Simulation summary

1. trigonal LiBe2H3I2 (space group P321): BSE on r²SCAN X-ray linear dichroism (XLD) at the lithium K edge 11.710 Mb, redshift of the first lithium K-edge peak from the conduction band onset by the Bethe-Salpeter equation 0.8 eV